First-principles data

With r2SCAN+D3(BJ), we obtain for TaVMoS₆ (P3m1, No. 156) a DOS near EF (about ±0.2 eV) of 0.290 states/eV per atom, a spin polarisation in the vicinity of the Fermi level of -44.90 % and a highest spin moment of any atom of 0.991 μB. With SCAN, we obtain for MgPbZnSe₃ (P3m1, No. 156) an electron band mass of 0.62 m0. With r2SCAN, we obtain for BaPt₆Sb₄ (I4̄2m, No. 121) an electronic density of states at the Fermi level N(EF) of 0.41 per eV per atom. With r2SCAN, we obtain for YCr2Si2 (I4/mmm) an Y 4d electron count per atom (filled states) of 2.2, a normalized first moment of the occupied Y 4d projected density of states about EF of -2.41 eV, a Cr 3d electron count per atom (filled states) of 5.0, a normalized first moment of the occupied Cr 3d projected density of states about EF of -1.99 eV, a Si 3p electron count per atom (filled states) of 3.1 and a normalized first moment of the occupied Si 3p projected density of states about EF of -3.04 eV.